DFT results

Within DFT (LDA), CdGeN2 (R-3m) is found to have an average electron effective mass of 0.14 mₑ. In experiments on KAlH4 (Pnma), the density is 1.24 g/cm³. Within DFT (r2SCAN), KAlH4 (No. 63) is found to have a calculated density of 1.10 g/cm³, an energy relative to competing phases of 19 meV/atom and a cohesion energy of 2.55 eV/atom. KNi2S2 (No. 139) was studied in r²SCAN+rVV10 (remark: the magnetic order is undecided), where its magnetic moment equals 0.54 μB/atom. CsRu4P3 (No. 123) was studied in r²SCAN+rVV10, where its calculated density equals 6.80 g/cm³, its energy relative to competing phases equals 80 meV/atom, its cohesion energy equals 5.32 eV/atom and its total DOS at the Fermi energy equals 0.73 per eV per atom.